When Mo(i) in bixbyite Dy2O3 is calculated with r²SCAN with HSE06 band edges (remark: further charges may be stable; 4f levels left out), the transition level ε(6+/5+) measured from the VBM is 0.53 eV, the transition level ε(6+/5+) measured down from the CBM is 4.96 eV, the transition level ε(5+/4+) measured from the VBM is 1.09 eV, the transition level ε(5+/4+) measured down from the CBM is 4.39 eV, the transition level ε(4+/3+) measured from the VBM is 1.34 eV and the transition level ε(4+/3+) measured down from the CBM is 4.14 eV. When NbO(SeO3)F [P21/c] is calculated with r²SCAN+rVV10, the ρ is 4.14 g cm⁻³, the decomposition energy (negative if stable) is 95 meV atom⁻¹ and the cohesive energy is 5.11 eV/atom. When SmHgW2O8 [P-1] is calculated with the Bethe-Salpeter equation (on r²SCAN's bands), the lowest singlet exciton binding energy from the Bethe–Salpeter equation is 0.766 eV, the energy of the first bright exciton relative to the lowest singlet exciton is 0.000 meV, the total oscillator strength of the lowest bright exciton is 1.42 per nm³, the first bright exciton's oscillator strength in its most strongly absorbed polarisation is 4.3 per nm³ and the singlet–triplet energy gap ΔEST is 639.2 meV. We ran r2SCAN meta-GGA on AgRh2Mg6 [P-3m1] and found that its electronic DOS at the Fermi energy is 0.48 per eV per atom. We ran r2SCAN meta-GGA on Ni3C2 [P4/mbm] (at 6 GPa) and found that its ρ is 7.708 g cm⁻³, its mean nearest-neighbor separation is 1.730 Å and its d_avg (C site to first-shell neighbours) is 1.418 Å. When ordered W0.25Mo0.75Te0.5Se0.5S [P3m1] is calculated with r²SCAN+rVV10, the unscreened plasma frequency is 0.56 eV, the root-mean-square Fermi velocity is 1.94 ×10⁵ m/s, the figure of merit ρ0λ is 331 ×10⁻¹⁶ Ω m², the smallest principal plasma frequency is 0.00 eV, the max. plasma freq. is 0.69 eV and the ρλ product along the best axis is 221 ×10⁻¹⁶ Ω m². When Au2PdTi [Pmmn] is calculated with r2SCAN meta-GGA, the electron-phonon resistivity at 300 K is 24 μΩ cm. We ran r2SCAN meta-GGA on Ti3Sc2Si4 [P21/c] and found that its lightness in the CIE L*a*b* color space is 74, its colour parameter a* is 0.00, its b* is 2 and its chroma (C*ab) is 2.